r2SCAN with HSE06 band edges gives Ti on Nb's site in BaNbSbO6 [P-31c] an emission linewidth at 300 K for electron capture by the 0 charge state of 0.79 eV. DD-RSH-CAM predicts that the Sn_S defect in 2H-tungsten disulfide has an emission linewidth at 300 K for electron capture by the 0 charge state of 0.21 eV. r2SCAN with HSE06 band edges predicts that the Ti_Sr defect in n = 2 Ruddlesden–Popper Sr3Ti2O7 (Wyckoff 4e, x = 0, y = 0, z = 0.18) (remark: further charges may be stable) has an emission bandwidth at 300 K for hole capture by a center of charge +1 of 0.67 eV. r2SCAN with HSE06 band edges gives S on O's site in alpha-ZnP2O6 [C2/c] (site 8f at 0.12 0.07 0.66) (remark: further charges may be stable) an emission linewidth at 300 K for electron capture by the +1 charge state of 0.74 eV. r2SCAN+rVV10 with HSE06 band edges predicts that the Va_P defect in K2Mg2AsP [#99] has an emission linewidth at 300 K for electron capture by the +2 charge state of 0.34 eV. r2SCAN with HSE06 band edges gives the Va_Ag defect in maricite-type AgMgVO4 (remark: further charges may be stable) an emission linewidth at 300 K for electron capture by the 0 charge state of 0.59 eV. r2SCAN+rVV10 with HSE06 band edges predicts that the Nb_Hf defect in hafnium disulfide [#194] has an emission bandwidth at 300 K for hole capture by a center of charge 0 of 0.33 eV. r2SCAN with HSE06 band edges gives the As_S defect in lithium hexathiohypodiphosphate [#164] (6i Wyckoff site with reduced coordinates (0.23, 0.77, 0.24)) an emission linewidth at 300 K for electron capture by the 0 charge state of 0.46 eV. r2SCAN with HSE06 band edges predicts that Ni on Zn's site in Hg2ZnS3 [Cmc21] (remark: further charges may be stable) has an emission linewidth at 300 K for electron capture by the +1 charge state of 0.28 eV. r2SCAN with HSE06 band edges gives the Mo_V defect in wolframite-type indium vanadate [#13] (remark: further charges may be stable) an emission bandwidth at 300 K for hole capture by a center of charge 0 of 0.46 eV. r2SCAN with HSE06 band edges gives the Si_B defect in Sr3B2S6 [#15] an emission bandwidth at 300 K for hole capture by a center of charge 0 of 0.59 eV. DD-RSH-CAM predicts that Mg on Si's site in 3C-SiC [F-43m] (remark: further charges may be stable) has an emission linewidth at 300 K for electron capture by the 0 charge state of 0.38 eV. r2SCAN with HSE06 band edges predicts that Al on Ta's site in CaAlTaO5 [C2/c] has an emission linewidth at 300 K for electron capture by the -1 charge state of 0.73 eV. r2SCAN with HSE06 band edges predicts that the P_Si defect in TiSi2O6 [#15] has an emission bandwidth at 300 K for hole capture by a center of charge 0 of 0.56 eV. r2SCAN+rVV10 with HSE06 band edges predicts that S vacancy in BiIn2GaS6 [P21/m] (site 2e at 0.01 0.25 0.78) (remark: further charges may be stable) has an emission linewidth at 300 K for electron capture by the +1 charge state of 0.43 eV. r2SCAN with HSE06 band edges predicts that the Li_Be defect in Be2PN3 [#36] (remark: further charges may be stable) has an emission linewidth at 300 K for electron capture by the 0 charge state of 0.71 eV.